r²SCAN gives recoil-free γ-ray resonance absorption by iron-57 in arsenopyrite-type FeAsTe an isomeric shift of Fe referred to alpha iron of 0.33 mm/s, a quadrupolar splitting for Fe of 0.68 mm/s, a main component V_zz of the EFG tensor at Fe of 3.72 ×10²¹ V/m² and an asymmetry parameter of the electric field gradient at Fe of 0.76.